Calculated properties

With DFT-LDA, we obtain for trigonal Se in P3121 (remark: doubtful: it relaxed to a cell whose proportions differ from the given one's by over 8%) a volume of the conventional unit cell (3 atoms) of 69.02 Å³ and a volume per atom of 23.01 Å³.